Simulation summary

compound & symmetry & method & result \\
\hline
6H-zinc(II) selenide & - & PET-OMat-S (machine-learned potential) & cell volume (Z = 6) 283.6 Å³ \\
AuCu5Sn2 & Amm2 & r2SCAN & volume of the conventional unit cell 240.1 Å³; number of atoms in the cell 16; volume per atom 15.00 Å³ \\
rhombohedral β-CuCNS & - & PBEsol+D3(BJ) & volume of the unit cell (hexagonal axes, 12 atoms) 194.2 Å³ \\
vanadium iron hydride V2Fe4H & P4/mmm, No. 123 & r2SCAN & volume of the conventional unit cell (7 atoms) 75.60 Å³ \\
nickel aluminum tungsten oxide NiAl7W12O48 & P1, No. 1 & r2SCAN & unit cell volume (68 atoms) 1049 Å³; volume per atom 15.42 Å³ \\
strontium calcium zinc phosphide SrCaZnP2 & Cmc21, No. 36 & r2SCAN & volume of the unit cell (Z = 4) 467.7 Å³ \\
InSbTe3 & Immm, No. 71 & SevenNet-l3i5 (machine-learned potential) & volume of the unit cell (Z = 4) 644.2 Å³ \\
Ba4CaSc3Sb4 & I-42m & vdW-DF3-opt1 & unit cell volume (24 atoms) 781.1 Å³ \\
Ti4N4IBr3 & P4mm, No. 99 & r2SCAN & volume of the conventional unit cell (12 atoms) 268.6 Å³ \\
YInGa4Al2N8 & Pm & PBEsol & cell volume V 197.8 Å³; number of formula units Z 1 \\
intermetallic AcRh2In2 & P4/nmm, No. 129 & r2SCAN & volume of the conventional unit cell 228.7 Å³; number of formula units Z 2; volume per atom 22.87 Å³ \\
FeSnP2O8 & P21/m, No. 11 & r²SCAN+U & volume of the unit cell (Z = 2) 290.2 Å³ \\